tetragonal F₁₁Pd₂Sr (I4/mcm) by DFT (r2SCAN) → plasma frequency 0.72 eV, square root of the mean-square Fermi velocity 0.62 ×10⁵ m/s, ρ_0 × λ 63.6 ×10⁻¹⁶ Ω m², minimum plasma frequency 0.38 eV, largest principal plasma frequency 0.85 eV, figure of merit ρλ along the optimal transport axis 48.2 ×10⁻¹⁶ Ω m²
cubic Ba₂NiO₆Ru (Fm-3m) by r2SCAN+U → electric field gradient (EFG) V_zz at barium nuclei 0.00 ×10²¹ V/m², electric field gradient (EFG) V_zz at nickel nuclei 0.00 ×10²¹ V/m², electric field gradient (EFG) V_zz at ruthenium nuclei 0.00 ×10²¹ V/m², electric field gradient (EFG) V_zz at oxygen nuclei 7.68 ×10²¹ V/m², oxygen electric field gradient (EFG) asymmetry parameter 0.00, abs(C_Q) for O 4.75 MHz
tetragonal CePaS₄ (I4₁/amd) by DFT (r2SCAN) → valence-band hole effective mass within the ab plane 13 m0, m*_h,∥c 42 m0
monoclinic DyLa₂Te₆Tl₃ (C2/m) by r2SCAN+rVV10 → electron effective mass along a 0.50 m0, m_e*[010] 0.86 m0, effective mass of electrons along the ab-plane normal 2.2 m0
Y2ScZn2 (Immm) by DFT (r2SCAN) → net magnetization 0.11 T, spin polarization of the density of states at the Fermi level 22 %
orthorhombic SbSc₄Se₂ (Cmcm) by DFT (r2SCAN) → volume-specific absorption cross-section σ_abs/V of a small sphere in H₂O (400–700 nm) 22 μm²/μm³, volume-specific absorption cross-section σ_abs/V of a small sphere in H₂O (700–1350 nm) 8.7 μm²/μm³
cubic AgCaSrZn (F-43m) by DFT (r2SCAN) → partial DOS of Sr 4d states at E_F per eV and Sr atom 1.04, partial DOS of Ca 3d states at E_F per eV and Ca atom 0.73, partial DOS of Ag 4d states at E_F per eV and Ag atom 0.044, partial DOS of Zn 3d states at E_F per eV and Zn atom 0.006
HgGeSe (Pmn21), electrons by r2SCAN with spin–orbit coupling (remark: The undoped crystal's own electrons and holes change the coefficient by 10 μV/K or more up to 10¹⁹ per cm³ at 600 K and up to 10¹⁹ at 900 K, and the second set's often at heavier doping and lower temperature too. Those values hang on the gap, and on giving electrons and holes the same relaxation time. r2SCAN usually makes a gap too narrow. HSE06 gives these bands a gap of 0.45 eV) → maximum power factor divided by relaxation time at room temperature 9.2 ×10¹⁰ W/(m K² s), maximum power factor divided by relaxation time at 600 K 33 ×10¹⁰ W/(m K² s), maximum power factor divided by relaxation time at 900 K 63 ×10¹⁰ W/(m K² s)
SrCr2C2 (I4/mmm) by hybrid DFT (HSE06) → lowest optical-branch frequency at the BZ center (negative for an imaginary mode) 72.84 cm-1
Heusler Co₂MnSi (Fm-3m) by DFT (r2SCAN) → bulk modulus B 236 GPa
rhombohedral Ba₂PtSi (R3m), (11-20) face, 8.6 Å film by DFT (r2SCAN) → mean nearest-neighbour (NN) spacing 2.787 Å, film thickness (nucleus to nucleus) 6.872 Å, shortest interatomic distance 2.381 Å
hexagonal Au₃Ca (P6₃/mmc) by DFT (r2SCAN) → ε_2 at 3 eV excluding the intraband (Drude) term 5.8, ε_2 at 5 eV excluding the intraband (Drude) term 4.7
Ra3Ge2B6O16 (P-1) by DFT (r2SCAN) → average QTAIM charge of Ra 1.71 e, average QTAIM charge of Ge 2.49 e, average QTAIM charge of B 2.43 e, average QTAIM charge of O -1.54 e
monoclinic Ba₁₁Cd₆Sb₁₂ (C2/m) by r2SCAN+rVV10 → number of 5p electrons per barium atom in filled states 6.0, band center ε_5p − E_VBM of occupied Ba states -13.67 eV, number of 4d electrons per cadmium atom in filled states 10, band center ε_4d − E_VBM of occupied Cd states -9.05 eV, number of 5s electrons per antimony atom in filled states 1.8, band center ε_5s − E_VBM of occupied Sb states -8.58 eV
tetragonal Cl₇Ge₂Tl₃ (I4/mmm) by r2SCAN+rVV10 → shortest Ge–Cl bond length 2.57 Å, shortest Tl–Cl bond length 3.04 Å
tetragonal GeHgK₂Te₄ (I-42m) by r2SCAN+rVV10 → energy above hull (E_hull) 0.0 meV per atom, cohesive energy of the solid 2.72 eV/atom, mass density 5.47 g/cm^3, ΔH_f (incl. SOC) -0.635 eV/atom
cubic Ca₂MnO₆Te (Fm-3m) by DFT (r2SCAN) (remark: not the ground state) → formation energy per atom -2.20 eV/atom
monoclinic GaSbTe₂Y₄ (P2/m) by r2SCAN+rVV10 → computed band gap E_g 0.00 eV
Mg3NiO4 (Cmmm), at 600 K by r2SCAN+U → median mean free path of heat carriers 38 nm, median group velocity v_g of the heat carriers 5.1 km/s, median phonon lifetime (heat-carrying modes) 6.2 ps
monoclinic CuI₃Rb₂ (C2/c) by r2SCAN+rVV10 → shortest Cu–I bond length 2.52 Å, shortest Rb–I bond length 3.59 Å
wurtzite magnesium selenide, -4.5% biaxial strain in the (10-10) plane by PBEsol+D3(BJ)+SOC (remark: without LO-TO splitting) → ω_max(Γ) 317 cm-1
rhombohedral AlIrRhTa (R3m) by DFT (r2SCAN) → cell volume per atom 15.0 Å³/atom
tetragonal Ca₄In₂O (I4₁/amd), substitutional Sr impurity at the Ca site (13-fold site), 1 in 16 by optB88-vdW (remark: doubtful: it includes the strain energy of another functional's geometry) → substitutional energy 0.34 eV
tetragonal Br₄CsGeK (I4mm) by r2SCAN+rVV10 → valence-band hole effective mass within the ab plane 0.11 m0